With r2SCAN+U, we obtain for InPu2Cl6 (space group P-31m) a unit cell volume (9 atoms) of 308.7 Å³ and a volume per atom of 34.30 Å³.
With MS2, we obtain for InZn5Te6 (space group R3m, No. 160) a unit cell volume (hexagonal axes, Z = 6) of 2031 Å³.
Calculations on Ag2BiGeS4 (space group Pmn21) with r2SCAN+rVV10 yield a unit cell volume (16 atoms) of 370.9 Å³.
Calculations on In2Ir3Zr2 (space group R-3m, No. 166) with r2SCAN meta-GGA yield a unit cell volume (hexagonal axes, 21 atoms) of 400.9 Å³.
With EAM (force field), we obtain for Ni8AgAu3 (space group P-6m2) a unit cell volume (Z = 1) of 160.4 Å³.
With DFT (PBEsol), we obtain for hexagonal AlPdY a unit cell volume of 174.6 Å³, a number of atoms in the cell of 9 and a volume per atom of 19.40 Å³.
Calculations on LiNbO3-type MgSiO3 with DFT (PBEsol) yield a unit cell volume (hexagonal axes, Z = 6) of 252.7 Å³.
With r2SCAN meta-GGA, we obtain for Ga3Ir2Sr4 (space group C2/m, No. 12) a unit cell volume of 480.1 Å³, a number of formula units Z of 2 and a volume per atom of 26.67 Å³.
With r2SCAN meta-GGA, we obtain for MgLiKTe2 (space group I-4m2, No. 119) a unit cell volume (Z = 2) of 310.5 Å³ and a volume per atom of 31.05 Å³.
Calculations on RhSi3P3 (space group P21) with r2SCAN meta-GGA yield a unit cell volume of 464.5 Å³ and a number of atoms in the cell of 28.
Calculations on PdNb5TiTa (space group Immm, No. 71) with PET-OMat-S (machine-learned potential) yield a unit cell volume (16 atoms) of 282.4 Å³.
Calculations on LiLa2RuO6 (space group C2/m) with DFT (PBEsol) yield a unit cell volume of 237.0 Å³ and a number of formula units Z of 2.
With r2SCAN meta-GGA, we obtain for IrCo3Ge4 (space group C2/m, No. 12) a unit cell volume (Z = 2) of 220.2 Å³.
Calculations on Rh2MoHfGe2 (space group P21/m, No. 11) with r2SCAN meta-GGA yield a unit cell volume (Z = 2) of 185.8 Å³ and a volume per atom of 15.48 Å³.
Calculations on BiBr2F (space group Immm, No. 71) with r2SCAN+rVV10 yield a unit cell volume of 235.7 Å³, a number of formula units Z of 2 and a volume per atom of 29.46 Å³.
Calculations on Sn2PtEuSi (space group I4mm, No. 107) with LDA+U yield a unit cell volume (10 atoms) of 221.0 Å³ and a volume per atom of 22.10 Å³.
Calculations on Al6N5P (space group P31m, No. 157) with PET-MAD-S 1.6+D3(BJ) (machine-learned potential) yield a unit cell volume (12 atoms) of 139.4 Å³.
Calculations on γ-WAg2O4 (space group Fd-3m, No. 227) with DFT (PBEsol) yield a unit cell volume (Z = 8) of 797.4 Å³.
Calculations on Pb5Zr3Hf2O15 (space group R3m) with MACE-MPA-0 (machine-learned potential) yield a unit cell volume (hexagonal axes) of 1130 Å³ and a number of atoms in the cell of 75.
Calculations on SnSiO4 (space group I-4) with DFT (PBE) yield a unit cell volume of 222.2 Å³ and a number of formula units Z of 2.
Calculations on Ba4Sr2Ta2O11 (space group Cm) with r2SCAN meta-GGA yield a unit cell volume of 655.5 Å³ and a number of formula units Z of 2.
Calculations on CoNi2Na3O6 (space group C2/m, No. 12) with r2SCAN+U yield a unit cell volume (24 atoms) of 236.4 Å³ and a volume per atom of 9.850 Å³.
Calculations on Zr2Tc (space group Cmcm) with r2SCAN meta-GGA yield a unit cell volume (12 atoms) of 235.1 Å³.
Calculations on Ga4Ni9Mn3 (space group P4/mmm, No. 123) with DFT (PBE) yield a unit cell volume (Z = 1) of 191.8 Å³.